First-principles data

O2SSmY [P3m1] | HSE (remark: 4f levels left out) | calculated bandgap energy: 4.06 eV
Rb2HgP [R-3m] | r²SCAN+rVV10 | density: 4.77 g/cc | energy relative to the most stable decomposition products: 30 meV per atom | cohesive energy per atom: 1.88 eV per atom